{"formula": "LiCoPO4", "sg": "Pnma", "xc": "r²SCAN+U", "mean spins with what they induce (Co) [μB]": 3}
{"formula": "monoclinic Ba2MnSi2O7", "sg": "C2/c, monoclinic", "xc": "r²SCAN+U", "mean spins with what they induce (Mn) [μB]": 5}